| crystal | space group | system | theory | result |
|---|---|---|---|---|
| monoclinic lead oxide (Pb2O3) | P21/c | +3% uniaxial strain along [100] | r²SCAN | energy relative to the unstrained cell 4.788 meV/atom; uniaxial stress, positive in tension 3.231 GPa |
| trigonal GeSb4Se7 | P-3m1 | +1% uniaxial strain along [1-100] | rev-vdW-DF2 | energy relative to the unstrained cell 0.552 meV/atom; uniaxial stress, positive in tension 0.690 GPa |
| rhombohedral Ti3Si4C7 | R3m | +1% biaxial strain in the (10-10) plane | r2SCAN+D3(BJ) | energy relative to the unstrained cell 3.104 meV/atom; mean in-plane stress, positive in tension 4.321 GPa |
| tetragonal Al2CO | P-4m2 | +2% biaxial strain in the (001) plane | TM | energy relative to the unstrained cell 5.813 meV/atom; mean in-plane stress, positive in tension 4.162 GPa |
| monoclinic tantalum arsenide (TaAs2) | C2/m | +2.25% shear strain between [010] and [001] | GGA-PBEsol | energy relative to the unstrained cell 3.020 meV/atom; shear stress 2.431 GPa |
| tetragonal NaCdPO4 | I-4 | +3% biaxial strain in the (100) plane, other dimensions held | MACE-MPA-0 (machine-learned potential) | energy relative to the unstrained cell 8.897 meV/atom; mean in-plane stress, positive in tension 2.780 GPa |
| orthorhombic TiSi3C4 | Amm2 | +0.75% uniaxial strain along [010] | GGA-PBEsol | energy relative to the unstrained cell 0.520 meV/atom; uniaxial stress, positive in tension 2.147 GPa |
| Ga2Te5 | I4/m | +2.4% uniaxial strain along [001] | PET-OMAD-S (machine-learned potential) | energy relative to the unstrained cell 3.460 meV/atom; uniaxial stress, positive in tension 1.519 GPa |
| rutile SnO2 | - | -3.6% biaxial strain in the (100) plane, other dimensions held | r2SCAN+SOC | energy relative to the unstrained cell 50.67 meV/atom; mean in-plane stress, positive in tension -19.12 GPa |
| tetragonal lithium zinc gallium sulfide (LiZn2GaS4) | I-42m | -1.6% biaxial strain in the (100) plane | GGA-PBEsol | energy relative to the unstrained cell 2.856 meV/atom; mean in-plane stress, positive in tension -1.314 GPa |
| orthorhombic Cd2Zn3S3Se2 | Imm2 | +2% biaxial strain in the (010) plane | GGA-PBEsol | energy relative to the unstrained cell 6.284 meV/atom; mean in-plane stress, positive in tension 2.217 GPa |
| trigonal Mo-Ru compound Mo2Ru3 | P3m1 | +1.5% uniaxial strain along [0001] | PET-OMAD-S (machine-learned potential) | energy relative to the unstrained cell 3.842 meV/atom; uniaxial stress, positive in tension 5.772 GPa |